Ca2MgAg3 [P63/mmc]
functional: r²SCAN
real dielectric function ε1(633 nm): -15
dielectric loss factor ε″ at 633 nm wavelength: 5.7

orthorhombic perovskite O3RuSr(001) surface, top layer 2 O, then O
functional: r²SCAN
sphere-integrated magnetic moment of the topmost ruthenium atoms: 1.04 Bohr magnetons

CaCuS3Y [Cmcm, No. 63]
functional: r²SCAN
electron effective mass along [100]: 0.41 m0
electron effective mass along c: 1.2 m0
electron effective mass along b: 1.4 m0

Cu2Ga7La3 [R-3m, No. 166]
functional: r²SCAN
intraband plasma frequency: 3.71 eV
vF,rms: 4.93 ×10⁵ m/s
ρ0 × λ: 20.5 ×10⁻¹⁶ Ω m²
lowest free-carrier plasma energy: 3.29 eV
maximum plasma energy ħω_p: 3.90 eV
resistivity scaling figure of merit ρλ for the best axis: 18.8 ×10⁻¹⁶ Ω m²

Ba2BiLaO6 [C2/m, No. 12], electrons in the conduction band
functional: HSE06+SOC
S at carrier concentration 1e+18 cm⁻³ and T = 300 K: -393 μV K⁻¹
S at carrier concentration 1e+19 cm⁻³ and T = 300 K: -204 μV K⁻¹
S at carrier concentration 1e+20 cm⁻³ and T = 300 K: -82 μV K⁻¹
S at carrier concentration 1e+21 cm⁻³ and T = 300 K: -33 μV K⁻¹

Ag2InY8 [C2/m, No. 12]
functional: r²SCAN
Vzz at the Ag nucleus: -10.2 ×10²¹ V/m²
EFG asymmetry parameter η at the Ag site: 0.30
Vzz at the In nucleus: 3.71 ×10²¹ V/m²
EFG asymmetry parameter η at the In site: 0.68
absolute value of eQV_zz/h at the indium nucleus: 69.2 MHz
highest NQR transition frequency for In: 11.1 MHz

Al2As3K3 [P2_1/m, No. 11], Si(Al), in the growth that favours it most
functional: r2SCAN+rVV10 with HSE06 band edges
formation energy (EF = Eg/2): 0.83 eV

In3La3PdRh2 [P-62m, No. 189]
functional: r²SCAN
occupation n_5d per La atom: 2.1
La 5d-band center vs. EF (occupied states): -2.22 eV
occupation n_4f per La atom: 0.2
La 4f-band center vs. EF (occupied states): -1.56 eV
occupation n_4d per Rh atom: 8.4
Rh 4d-band center vs. EF (occupied states): -2.09 eV